- Cs2La2Ti3O10 (space group Fmm2): r2SCAN volume 14.6 Å³/atom
- BaCaS4 (space group P2/c): PBEsol volume 25.4 Å³/atom